formula & space group & case & theory & calculated energy gap [eV] & experiment \\
\hline
ZrMn₂Zn₃ & P4/mmm, No. 123 & (001)-plane biaxial strain: -3% & N12 & 0.00 & - \\
C₁₆H₂₀N₂O & C2, No. 5 & - & HSE06 & 4.50 & - \\
SrScPt₂ & P4/mmm, No. 123 & - & r2SCAN & 0.00 & - \\
V4Si3Ge & R3 & - & PBEsol & 0.00 & - \\
ZrCu4Zn5 & P4/mmm & - & r2SCAN & 0.00 & - \\
Hf₆IrAs₂ & P-62m, No. 189 & - & r2SCAN & 0.00 & - \\
hexagonal vanadium diboride & - & - & SOGGA11 & 0.00 & band gap = 0 eV (a metal, no gap) \\
BeCd₃TeS₃ & R3m, No. 160 & - & HSE06 & 2.05 & - \\